First-principles data

crystal  symmetry  functional  unit cell volume [Å³]  number of atoms in the cell
ZrCo2B2  I4/mmm  DFT (r2SCAN)  102.1  10
AlSb  F-43m  PET-OMat-S+D3(BJ) (machine-learned potential)  233.1  8